formula & symmetry & system & theory & result \\
\hline
Fe1 Ir2 Pt1 & I4̄m2, No. 119 & (100)-oriented surface, thickness t = 3.8 Å & PET-OMat-S (machine-learned potential) & E_surf 2.3 J/m² \\
Mg2 Mo1 O4 & P4₁22, No. 91 & - & HSE & calculated band gap 1.9 eV \\